Computed values

compound  space group  measured  functional  calculated band gap [eV]
LiTaO₃  R3m  LiTaO3 (R3c): band gap = 4.7 eV  HSE06 hybrid DFT  4.59